When tetragonal Rh-In-Al compound Rh$_{2}$InAl [P4/mmm, #123] is calculated with DFT-r2SCAN, the conventional cell volume is 59.40 Å³ and the number of formula units Z is 1.